r2SCAN+rVV10 with HSE06 band edges run on Im-3m Fe(110) on P63/mmc AgCoO2(10-10) (remark: this method failed a lab check: a barrier's change between two metals on one substrate) finished: Schottky barrier Φn = 1.24 eV, Schottky barrier Φp = 1.56 eV
r2SCAN+rVV10 with HSE06 band edges run on cubic PrMg2(100)/hexagonal CdS(10-10) interface (remark: this method failed a lab check: a barrier's change between two metals on one substrate; 4f levels left out) finished: Schottky barrier Φn = -0.143 eV, Schottky barrier Φp = 2.33 eV
r2SCAN with HSE06 band edges run on InAlP2(110) covered by LaGe (remark: this method failed its lab check) finished: Schottky barrier Φn = 0.88 eV, Schottky barrier Φp = 1.35 eV
r2SCAN+rVV10 with HSE06 band edges run on Au(001) on top of paratellurite-structured TeO2(101) finished: Schottky barrier Φn = 1.68 eV